First-principles data

[anisotropic Eliashberg theory in r²SCAN] GeZr [Cmcm, No. 63], spin-orbit: if heavy: r2SCAN superconducting critical temperature from the anisotropic Eliashberg equations with any spin–orbit coupling (SOC) correction applied = 0.0 K
[anisotropic Eliashberg theory in r²SCAN] A15 GeMo3: r2SCAN superconducting critical temperature from the anisotropic Eliashberg equations with any spin–orbit coupling (SOC) correction applied = 1.3 K